DFT results

compound  space group  functional  result
PbS  Pnma  HSE06+D3  total magnetic moment 0.00 μB/formula unit
monoclinic GaTe  -  r2SCAN+rVV10  magnetic moment per formula unit 0.00 μB
Mn₄Ni₇Cu₂Ge₃  R3m, no. 160  r2SCAN meta-GGA  net moment 17.89 μB/formula unit
Eu3Ga2P4  C2/c  r2SCAN meta-GGA  net magnetic moment 21.00 μB per formula unit
Tl3Pb  P63/mmc  r2SCAN meta-GGA  net moment per formula unit 0.00 μB
L21 Ni₂TiGa  -  RPBE  magnetic moment 0.00 μB/formula unit
NaY₃Zr₂C₄  R3̄m, no. 166  r2SCAN meta-GGA  net moment 0.00 μB per formula unit
Tl2Cu3FeTe4  C222  r2SCAN+rVV10  total spin moment per formula unit 0.00 μB